CoIr<sub>7</sub>(111) surface [No. 225] / r2SCAN / γ<sub>surf</sub> 2.5 J/m2
HfSSe [No. 164] / HSE06+D3(BJ) / calculated energy gap 1.2 eV